Crystal; Space group; System; Theory; Remark; Result
RbGaCr₂O₈; No. 12; vacant Cr site; DD-RSH-CAM; -; "ε(2+/+) − Ev 1.44 eV; Ec − ε(2+/+) 4.42 eV; ε(+/0) − Ev 4.34 eV; Ec − ε(+/0) 1.52 eV; ε(0/-) − Ev 4.40 eV; Ec − ε(0/-) 1.45 eV"
ZnF₆; No. 2; -; r2SCAN+rVV10; -; "E_above_hull 125 meV per atom; energy of cohesion 2.05 eV atom⁻¹; D_calc 3.40 g cm⁻³"
FeNi₅; No. 12; -; DFT-r2SCAN; -; "Fe 3d PDOS per atom integrated over occupied states 6.6; Fe 3d-band center vs. EF (occupied states) -3.37 eV; Ni 3d PDOS per atom integrated over occupied states 8.8; Ni 3d-band center vs. EF (occupied states) -2.34 eV"
CaAg₂O₄; No. 88; vacant O site; r2SCAN with HSE06 band edges; -; "unpaired electron number in the q = +2 state 0.00; unpaired electron number in the q = +1 state 1; unpaired electron number in the q = 0 state 0.00; unpaired electron number in the q = -1 state 1"
Nb₃Se₅Br₇; No. 11; -; r2SCAN+rVV10; -; bulk modulus K 20 GPa
RaUO3; Imma; -; r2SCAN+U; -; U-site μ_spin magnitude (incl. SOC) 1.57 Bohr magnetons
LiCo₂P₃O₁₀; No. 11; -; r2SCAN+U shifted to the HSE06 gap; -; "direct-transition absorption onset at α = 1 × 10⁴ cm⁻¹ 4.98 eV; calculated absorption onset energy minus bandgap 0.30 eV; direct-transition absorption onset at α = 10 × 10⁴ cm⁻¹ 7.16 eV; absorption coefficient at 589 nm from direct transitions 0.00 per μm; ideal solar cell efficiency for a 0.5 μm thick absorber with direct absorption only 0.0 %"
Hf₉Re₄Fe; No. 194; -; DFT-r2SCAN; -; "electric field gradient (EFG) Vzz at iron nuclei 9.81 ×10²¹ V/m²; η of the EFG at Fe 0.00"
Sc₅Ir₄Pd; No. 123; -; DFT-r2SCAN; -; formation energy -1.12 eV atom⁻¹
Hf₂TiSe₂Te₄; -; Bi incorporated on the Te sublattice (next to 3 Hf) in a sheet, substitution level 1/12; r2SCAN+D3(BJ)-ATM; -; density of states N(E) averaged over approximately EF ± 0.4 eV 0.288 states/eV per atom
In₇Sn₂; No. 162; biaxially strained by +0.8% in the (11-20) plane; PET-OMat-S (machine-learned potential); -; lowest zone-center optical phonon frequency (negative if imaginary) 11.91 cm⁻¹
V₅Co; No. 65; -; DFT-r2SCAN; -; "magnetization 0.031 T; spin polarization P at the Fermi energy 20 %"
Cu₂ZrTeSeS; No. 12; -; DFT-r2SCAN; -; "interband absorption edge 0.79 eV; solar absorptivity of the opaque material 62 %; T_vis of a 10 nm film 34 %; spectral extent of optical hyperbolicity 0.00 eV; average interband ε₂ between 800 and 2500 nm 2.3"
double perovskite strontium yttrium tantalate; -; N incorporated on the O sublattice, Wyckoff position 4e (0.35, 0.23, 0.04), at the chemical potential limit most favorable to the defect; r2SCAN with HSE06 band edges; further charges may be stable; "formation energy at the VBM for charge state +3 -2.71 eV; formation energy at the VBM for charge state +2 -1.60 eV; formation energy at the VBM for charge state 0 2.09 eV; formation energy at the VBM for charge state -1 4.30 eV"
AuAlSe₂; No. 72; antisite Se on the Al sublattice; DFT-HSE06; further charges may be stable; "ε(-/3-) − Ev 1.44 eV; Ec − ε(-/3-) 0.59 eV"
LiNpSb₂O₈; No. 65; -; DFT-r2SCAN; -; "first-neighbor distance r(Sb–O) 1.98 Å; first-neighbor distance r(Np–O) 2.06 Å; first-neighbor distance r(Li–O) 2.11 Å"